First-principles data

| Compound | Symmetry | Case | Functional | Defect formation energy at mid-gap [eV] |
|---|---|---|---|---|
| InSiSe$_3$ | C2/m | As$_{\mathrm{Se}}$, 4i, frac. coords. 0.31 0 0.39, growth conditions minimizing the defect's E$_{form}$ | r²SCAN+rVV10 with HSE06 band edges | 0.43 |